Simulation summary

At the DFT (r2SCAN) level, Cr3Rh5 in Cmmm shows a computed band gap of 0.00 eV.
According to hybrid DFT (HSE06), the calcium magnesium selenide Ca4MgSe5 in R-3m has a computed band gap of 3.00 eV.
According to hybrid DFT (HSE06), HCFC-31 in P21 has a computed band gap of 7.70 eV.
At the hybrid DFT (HSE06) level, BaPb3Dy2Ta2O12 in P21 (remark: 4f levels left out) shows a computed band gap of 4.55 eV.
According to r²SCAN+rVV10, the francium potassium chloride Fr3KCl4 in Cmmm has a computed band gap of 4.67 eV.
At the hybrid DFT (HSE06) level, (NH4)3RbSn4Cl12 in P1 shows a computed band gap of 4.03 eV.
At the DFT (r2SCAN) level, Cr3Co2CP in Fd-3m shows a computed band gap of 0.00 eV.
According to hybrid DFT (HSE06), Sr2MgGe2O7 melilite has a computed band gap of 5.49 eV.
At the SOGGA level, the lanthanum nickel nitride La3Ni2N6 in I4/mmm shows a computed band gap of 0.00 eV.
According to hybrid DFT (HSE06), CsNiRhCl6 in P-31m (+1.5% shear strain between [11-20] and [1-100]) has a computed band gap of 0.00 eV.
At the DFT (r2SCAN) level, La2Pt4Al3 intermetallic in Cmce shows a computed band gap of 0.00 eV.
According to DFT (r2SCAN), CeHfGe2O8 in I-4m2 has a computed band gap of 2.29 eV.